compound & symmetry & theory & remark & result \\
\hline
Mo5Cr & Cmmm & r2SCAN meta-GGA & - & absorption of a small sphere in water (400 to 700 nm) 8.9 μm²/μm³; absorption of a small sphere in water (700 to 1350 nm) 3.6 μm²/μm³ \\
C10H20I2N2O2Si2 & P21/c & r²SCAN+rVV10 & - & field gradient Vzz (N) -6.65 ×10²¹ V/m²; field gradient's asymmetry (N) 0.22; quadrupole coupling size (N) 3.28 MHz; highest NQR line (N) 2.65 MHz; field gradient Vzz (Si) 11.6 ×10²¹ V/m²; field gradient's asymmetry (Si) 0.18 \\
Na$_{3}$HfF$_{7}$ & Cm & r2SCAN meta-GGA & - & volume 13.6 Å³ per atom \\
melt-quenched amorphous B$_{21.1}$Al$_{9.2}$Ge$_{4.6}$Si$_{3.5}$O$_{61.6}$ & - & r²SCAN+rVV10 & a learned potential made the glass; the cells have voids & electronic dielectric constant 2.29; static dielectric constant 4.65 \\
Ta$_{3}$Nb$_{3}$Pd$_{2}$ & C2/m & r2SCAN meta-GGA & - & resistivity times mean free path along worst axis 12.7 ×10⁻¹⁶ Ω m² \\
RbNa2CeCl6 & R3 & r²SCAN+U & - & band centre from the valence band top (filled shells, Cl 3p) -2.83 eV \\
Ru$_{2}$Co$_{4}$PtGeSi$_{4}$ & I4mm & GGA-PBEsol & - & energy of formation -0.45 eV per atom \\
Ca$_{2}$MgNi$_{3}$Ge$_{4}$ & P$\bar{4}$m2 & r2SCAN meta-GGA & - & unscreened plasma energy of free electrons 4.80 eV; least unscreened plasma energy over polarisations 3.82 eV; lowest plasmon 15.05 eV; plasmonic quality −ε1/ε2 at 633 nm 0.55; sunlight absorbed by an opaque piece 39 %; daylight through a 10 nm film 43 % \\
Y4CS3 & Cmmm & r2SCAN meta-GGA & - & elastic constant (C11) 185 GPa; elastic constant (C12) 40.6 GPa; elastic constant (C13) 79.2 GPa; elastic constant (C22) 228 GPa; elastic constant (C23) 32.1 GPa; elastic constant (C33) 199 GPa \\
PbO2 & R-3m & r2SCAN meta-GGA & - & net moment 0.00 μB per atom \\
Cu$_{2}$O (110) (Pn$\bar{3}$m) covered by ZnS (110) (F$\bar{4}$3m) & - & r²SCAN+rVV10 & this method missed its lab check & valence offset (film less substrate) -1.55 eV; conduction offset (film less substrate) 0.43 eV \\
Rb$_{3}$K(O$_{2}$)$_{3}$ & C2/c & HSE06 hybrid DFT & - & calculated gap of one spin 4.81 eV \\
Tl3CrU3S8 & R-3m & r²SCAN+rVV10 & - & calculated band gap with spin-orbit coupling 0.00 eV \\
TiSnSe & P4/nmm & r2SCAN meta-GGA & - & colour CIELAB (L*) 77; colour CIELAB (a*) -1; colour CIELAB (b*) -3; colour CIELAB (C*) 4 \\
Ca$_{3}$SnO (110) (Pm$\bar{3}$m) covered by GaSb (110) (F$\bar{4}$3m) & - & r²SCAN+rVV10 with HSE06 band edges & - & valence offset (film less substrate) -0.313 eV; conduction offset (film less substrate) 0.0606 eV \\
NaZn4P3 & R-3m & r2SCAN meta-GGA & - & elastic constant (C11) 150 GPa; elastic constant (C12) 48.2 GPa; elastic constant (C13) 22.9 GPa; elastic constant (C33) 74.0 GPa; elastic constant (C44) 25.0 GPa; elastic constant (C14) 2.0 GPa \\